compound; space group; case; theory; surface ionisation energy [eV]; measured
B5P2AsSb2; R3m; (11-20) surface, 6.9 Å film; hybrid DFT (HSE06); 5.52; -
(110) rock salt strontium selenide surface; -; terminated by half a plane of SrSe, with SrSe beneath, from the bulk band edges; hybrid DFT (HSE06); 5.10; -
Ba2AlS4; P-1; (010) surface, ending in Ba over Ba and 3 S, from the bulk band edges; hybrid DFT (HSE06); 4.89; -
(101) BaAl2Te4 surface; P4/nbm, No. 125; 5.2 Å thin film; N12; 4.76; -
Cu2MgSiTeSe3; Cm; (001) surface, ending in half a plane of Cu over TeSe, from the bulk band edges; DFT (r2SCAN); 4.73; -
(100) RbSrSb surface; P4/nmm, No. 129; 5.6 Å thin film; hybrid DFT (HSE06); 2.63; -
(010) ScWN3 surface; P21/m, No. 11; 6.9 Å thin film; DFT (PBEsol); 4.38; -
MoO3 (molybdenum(VI) oxide); R3c, No. 161; (11-20) surface plane, terminated by 2 O, with O beneath, from the bulk band edges; DFT (r2SCAN); 8.97; MoO3 (Pnma): surface ionisation energy 9.5 eV
(20-1) Cu2MgIn2S5 surface; Cm, No. 8; terminated by half a plane of Cu, with S beneath, from the bulk band edges; DFT (r2SCAN); 5.68; -
(001) Cu2Al2TeS3 surface; C2, No. 5; S-terminated, with Al beneath, from the bulk band edges; hybrid DFT (HSE06); 6.35; -
(101) Al2SbAs surface; I-42d, No. 122; terminated by half a plane of Al, with As beneath, from the bulk band edges; hybrid DFT (HSE06); 6.04; -
2H-AgInO2; P63/mmc; (10-10) surface, ending in AgO2 over 2 In, from the bulk band edges; hybrid DFT (HSE06); 6.50; -
(010) Ta2VO6 surface; C2/m, No. 12; 7.4 Å thin film; r2SCAN+rVV10; 3.16; -
(111) Ru2HfSi surface; Fm-3m, No. 225; terminated by half a plane of Hf, with Ru beneath, from the bulk band edges; hybrid DFT (HSE06); 2.86; -
(150) V2MoO8 surface; Cmm2, No. 35; terminated by half a plane of O, with O beneath, from the bulk band edges; hybrid DFT (HSE06); 9.40; -
(110) CdZn3Se4 surface; P-43m, No. 215; Se-terminated, with 2 Zn beneath, from the bulk band edges; DFT (r2SCAN); 6.00; -